Simulation summary

When TaAgCu4 (space group F-43m, no. 216) is calculated with EAM (force field), the shear modulus (VRH average) is 52.09 GPa, the Young's modulus (Voigt–Reuss–Hill average) is 137.5 GPa, the C11 is 176.3 GPa, the C12 is 102.3 GPa, the C44 is 65.54 GPa and the Hill-averaged Poisson ratio is 0.320.

We ran MACE-MPA-0 (machine-learned potential) on HfTa3V4 (space group Cmmm, no. 65) and found that its shear modulus (VRH average) is 36.95 GPa, its Young's modulus (Voigt–Reuss–Hill average) is 102.2 GPa, its Hill-averaged Poisson ratio is 0.382, its longitudinal sound velocity vl (polycrystalline) is 4.052 km s⁻¹, its S-wave velocity of the polycrystalline material is 1.769 km s⁻¹ and its Debye temperature derived from elastic moduli is 234.8 K.

When RbLiIrCl6 (space group P-31c, no. 163) is calculated with PET-OMat-S (machine-learned potential), the shear modulus (VRH average) is 6.20 GPa, the Young's modulus (Voigt–Reuss–Hill average) is 16.18 GPa, the Γ-point frequency of the computational cell's topmost phonon branch is 337.3 1/cm, the relative energy E_rel (reference: P312 ordering) is -0.119 meV/atom, the Hill-averaged Poisson ratio is 0.304 and the longitudinal sound velocity vl (polycrystalline) is 2.659 km s⁻¹.

When SrSi2-type BaSi2 is calculated with r²SCAN, the shear modulus (VRH average) is 38.74 GPa, the Young's modulus (Voigt–Reuss–Hill average) is 94.91 GPa, the C11 is 95.32 GPa, the C12 is 38.58 GPa and the C44 is 47.74 GPa.

When FeSbS (space group P21/c, no. 14) is calculated with PBEsol, the shear modulus (VRH average) is 106.9 GPa, the Young's modulus (Voigt–Reuss–Hill average) is 255.9 GPa, the Hill-averaged Poisson ratio is 0.197, the longitudinal sound velocity vl (polycrystalline) is 6.246 km s⁻¹ and the S-wave velocity of the polycrystalline material is 3.837 km s⁻¹.